{"formula": "monoclinic CdCs4Sn2Zn", "sg": "C2/m", "xc": "HSE06", "calculated band gap [eV]": 0.8}
{"formula": "orthorhombic InMn2O7Y", "sg": "Imma", "xc": "GW (G₀W₀@HSE06)", "calculated band gap [eV]": 3.2}